At the r2SCAN+rVV10 level, trigonal RhMn2Te6 (No. 162) shows a unit-cell volume of 231.2 Å³, a number of formula units Z of 1 and a volume per atom of 25.69 Å³.
According to r2SCAN+U+rVV10, trigonal MnZn2MgO4 (No. 156) has a cell volume V of 96.56 Å³ and a number of formula units Z of 1.
According to r²SCAN, monoclinic CoSc2Si2 (No. 12) has a cell volume (20 atoms) of 321.0 Å³.
According to r²SCAN, tetragonal AuInAg6 (No. 123) has a unit-cell volume of 143.0 Å³, a number of formula units Z of 1 and a volume per atom of 17.87 Å³.